Computed values

Formula, Space group, Method, Volume [Å³ per atom]
Cl₂SSr₂, C2/m, HSE06+D3(BJ), 28.5